Computed values

Formula & Symmetry & Case & Theory & Result \\
\hline
AlZn & Cm & - & BEEF-vdW & volume per atom 16.1 Å3/atom \\
lead diselenide (PbSe2) & I4/mcm & mobile holes (h⁺) & HSE06+SOC & Seebeck coefficient at 900 K and a carrier concentration of 1e+18 cm⁻³ -44 uV/K; Seebeck coefficient at 900 K and a carrier concentration of 1e+19 cm⁻³ -23 uV/K; Seebeck coefficient at 900 K and a carrier concentration of 1e+20 cm⁻³ 120 uV/K; Seebeck coefficient at 900 K and a carrier concentration of 1e+21 cm⁻³ 78 uV/K \\
Y5BiTe4 & Immm & - & r²SCAN+rVV10 & electric field gradient V_zz at Bi -2.03 ×10²¹ V/m²; Bi-site field-gradient asymmetry parameter 0.53; Bi quadrupolar coupling constant C_Q (absolute value) 20.7 MHz; Bi NQR frequency ν_NQR (highest line) 3.37 MHz \\
CuTa4Ge & P4/mcc & - & r²SCAN & real permittivity ε′ at 633 nm 7.5; ε_2 at 633 nm 24 \\
InZrMg2 & P4/mmm & - & r²SCAN & interband ε_2 at 0.5 eV 29; interband ε_2 at 0.75 eV 23; interband ε_2 at 1 eV 22; interband ε_2 at 1.25 eV 24; interband ε_2 at 1.5 eV 21; interband ε_2 at 2 eV 15 \\
Y3AsO7 & Cmcm & mobile holes (h⁺) & r²SCAN+SOC & Seebeck coefficient at 900 K and a carrier concentration of 1e+18 cm⁻³ 725 uV/K; Seebeck coefficient at 900 K and a carrier concentration of 1e+19 cm⁻³ 527 uV/K; Seebeck coefficient at 900 K and a carrier concentration of 1e+20 cm⁻³ 331 uV/K; Seebeck coefficient at 900 K and a carrier concentration of 1e+21 cm⁻³ 151 uV/K \\
Li6Pb2O7 & P-1 & - & r²SCAN+SOC & valence-band spin splitting Δ_v 0.00 meV; α (VB spin splitting) 0.00 eV Å; spin splitting of the conduction band 0.00 meV; conduction-band spin-splitting constant α 0.00 eV Å \\
C5H5FBrN & P2_1/m & at 3 GPa & HSE06+D3 & conduction-band effective mass 1.60 m0 \\
α-lanthanum metaborate & - & chlorine substituting for oxygen, site 8f at 0.2 0.42 0.5 & DD-RSH-CAM & trap level E_t − E_v (+/−) 6.43 eV; trap depth E_c − E_t (+/−) 3.20 eV \\
Ca3AgBi3 & C2/m & - & r²SCAN+rVV10 & volume per atom 29.6 Å3/atom \\
YLaH2I4 & C2/m & - & PET-OMat-S+D3(BJ) (machine-learned potential) & B_0 28 GPa \\
ScFe2VN & P4/mmm & - & HSE06 & calculated band gap 0.00 eV \\